DFT results

According to r2SCAN, Na2CdZn2O4 [#12] has an n-type DOS effective mass of 0.33 m_e, an effective density of states for electrons at T = 300 K of 4.8e+18 cm^-3, an energy of the next conduction band above the lowest one of 3.56 eV, a hole effective mass m_p* of 2.2 m_e, a hole density-of-states effective mass of 5.0 m_e and a 300 K effective density of valence-band states N_V of 2.8e+20 cm^-3.
At the HSE06 level, AgInGa2As2S2 [#26] shows a calculated band gap of 1.25 eV.
According to r2SCAN, SrPt4Zn8 [#139] has an elastic shear modulus of 44.2 GPa, a Young's modulus of elasticity of 118 GPa, a Poisson ratio (ν) of 0.34, a density of 10.9 g/cc, an incompressibility K of 120 GPa and a universal elastic anisotropy (A_U) of 1.3.
At the PET-OMat-S (machine-learned potential) level, Na3Eu2BiS6 [C2/m] shows a formation energy from the elements of -1.29 eV per atom.
According to SevenNet-l3i5 (machine-learned potential), AgRhS2 [R-3m] has an incompressibility of 79 GPa.
According to r2SCAN, Rb2TaTe3 [#2] has a r2SCAN band gap without spin-orbit coupling of 1.28 eV.
According to HSE06, a native sodium interstitial in Na2PtSe2 [#36] has a (+/0) defect level above the top of the valence band of 1.76 eV and a (+/0) defect level below the bottom of the conduction band of 0.06 eV.
At the r2SCAN+U level, SrNiF5 [C2/c] shows a mean Ni spin magnetic moment including the spin polarization it induces of 1 μ_B.
According to TASK, Sn9Si7 [#156] ((0001)-plane biaxial strain: -1.5%) has a mean density of states in a window of roughly ±0.4 eV centred on E_F of 0.129 states/eV per atom.
According to r2SCAN, PdV2O6 [#12] has an average volume per atom of 11.1 Å³/atom.
According to PBEsol, Sr3As2 (strontium arsenide) [#71] has a formation energy from the elements of -1.01 eV per atom. Measurements on Sr3As2 (phase not stated) find a formation enthalpy of -147.3 kcal/mol (298 K).
At the Boltzmann equation in the hybrid HSE06 level, MgZnTi2O6 [#146] (temperature: 300) shows a HSE06-BTE ⟨κ_l⟩ at 300 K of 5.87 W/mK, a smallest principal value of the HSE06 BTE lattice thermal conductivity tensor at 300 K of 5.29 W/mK, a κ_ph anisotropy ratio (max/min, 300 K, HSE06-BTE) of 1.17, an average fractional linewidth Γ/ω at T = 300 K from the HSE06 phonon BTE of 2.83 % and a ratio of coherences' conductivity κ_C to total lattice thermal conductivity at 300 K (Boltzmann equation, HSE06) of 9.93 %.
At the r2SCAN level, NaYbSiO4 [#62] shows a band-gap shift per unit pressure of 12.6 meV/GPa, a calculated ∂E_g/∂(ln V) of -1.38 eV, a calculated hydrostatic deformation potential of the lowest direct gap (dE/d ln V) of -1.38 eV, a volume scaling exponent of the magnetic moment of 0.01 and an incompressibility K of 110 GPa.
According to r2SCAN, Pt4Cu5 [I4/mmm] has a calculated E_g^SOC of 0.00 eV.
According to r2SCAN+rVV10, Cs2RuBr6 [#139] has a NN Ru–Br separation of 2.47 angstrom and a NN Cs–Br separation of 3.72 angstrom.
At the r2SCAN level, BaBiF7 [#205] (300 K) shows a phonon thermal conductivity (κ_ph) of 0.76 W/mK, an isotopically pure lattice thermal conductivity of 0.76 W/mK, a κ_L at 100 nm grain size of 0.71 W/mK, a phonon thermal diffusivity D_ph of 0.30 mm²/s, an isochoric volumetric heat capacity of 2.53 MJ/(m³ K) and a specific-heat-weighted anharmonic phonon linewidth in percent of frequency of 4.8.